Simulation summary

Task: estimate the r2SCAN result for monoclinic LiMnO3 (Cc).
Answer: cell volume (20 atoms) 172.6 Å³ and volume per atom 8.630 Å³

Q: What does PET-MAD-S 1.6 (machine-learned potential) give for CaGeN2 (R-3m)?
A: The cell volume (hexagonal axes) is 213.7 Å³ and the number of formula units Z is 3.